DFT results

When interstitial Al in Y4Al2O9 [P21/c] (in the growth that favours it most) is calculated with r2SCAN with HSE06 band edges (remark: further charges may be stable), the formation energy with the Fermi level at midgap is -1.76 eV.
We ran r2SCAN+rVV10 on K3LaCl6 [P21/c, no. 14] and found that its hole effective mass at 2° from the c* axis is 7.4 m_0, its hole mass along the b-axis is 42 m_0 and its hole effective mass at 2° from the a axis is 45 m_0.
When La4IrTe2Se [P2/m] is calculated with r2SCAN+rVV10, the lightness in the CIE L*a*b* color space is 61, the CIELAB a* is -3, the b* is -9 and the chroma (C*ab) is 10.
When ScZrP [Pnma] is calculated with r²SCAN, the electronic density of states at the Fermi level N(EF) is 0.63 per eV per atom.
When SmIrGe2 [Immm] is calculated with r²SCAN, the ħω_p is 3.13 eV, the rms band velocity at the Fermi level is 4.85 ×10⁵ m/s, the product of electrical resistivity ρ and carrier mean free path λ is 26.1 ×10⁻¹⁶ Ω m², the lowest free-carrier plasma energy is 2.16 eV, the maximum Drude plasma frequency is 4.43 eV and the ρλ product along the best axis is 13.4 ×10⁻¹⁶ Ω m².
When ordered W0.3125Mo0.6875 [Pm, no. 6] is calculated with r²SCAN, the E_f is 0.00 eV per atom.
When a film of face-centered cubic Al(111) on rhombohedral Bi2Se3(0001) is calculated with r2SCAN+rVV10 with HSE06 band edges (remark: this method failed a lab check: a barrier's change between two metals on one substrate), the φBp is 1.20 eV.
We ran r²SCAN on CoCuGa2 [P4/mmm] and found that its ħω_p is 5.27 eV, its rms band velocity at the Fermi level is 7.56 ×10⁵ m/s, its product of electrical resistivity ρ and carrier mean free path λ is 14.0 ×10⁻¹⁶ Ω m², its lowest free-carrier plasma energy is 3.13 eV, its maximum Drude plasma frequency is 6.06 eV and its ρλ product along the best axis is 10.9 ×10⁻¹⁶ Ω m².
When Sr3Mg2Cu2Sb4 [P-3m1, no. 164] is calculated with r2SCAN+rVV10, the VB1–VB2 splitting is 0.00 eV.
When FeTi2Si2 [P4/mbm, no. 127] (+1.5% biaxial strain in (100), no Poisson relaxation) is calculated with GGA-PBEsol, the net magnetization is 0.17 μB per atom.
When HfSnSi2O7 [C2, no. 5] is calculated with r²SCAN, the εs is 31.2.
We ran phonons alone in r2SCAN, at 300 K on KC8 [Fddd] and found that its r2SCAN electron mean free path at 300 K is 20.5 nm.